DFT results

| compound | symmetry | functional | formation energy from the elements [eV/atom] |
|---|---|---|---|
| tetragonal Rh<sub>2</sub>WO<sub>6</sub> (rhodium tungsten oxide) | P4<sub>2</sub>/mnm, no. 136 | DFT-r2SCAN | -1.54 |
| hexagonal Cu<sub>3</sub>Ga<sub>2</sub>P<sub>4</sub> (copper gallium phosphide) | P-6m2, no. 187 | r2SCAN+rVV10 | -0.15 |
| orthorhombic CsHg<sub>2</sub>AlTe<sub>4</sub> (cesium mercury aluminum telluride) | I222, no. 23 | DFT-HSE06 | -0.60 |
| cubic Mg<sub>2</sub>NiHg intermetallic | Fm-3m, no. 225 | DFT-HSE06 | -0.15 |
| CsRbBi2 | P21/c | DFT-r2SCAN | -0.51 |
| trigonal YbCa<sub>3</sub>N<sub>2</sub>I<sub>2</sub> | P3m1, no. 156 | DFT-r2SCAN | -1.39 |
| tetragonal SnGaPdIrSr | P4/nmm, no. 129 | DFT-r2SCAN | -0.64 |
| monoclinic TaVS<sub>4</sub> (tantalum vanadium sulfide) | P2/m, no. 10 | r2SCAN+rVV10 | -1.15 |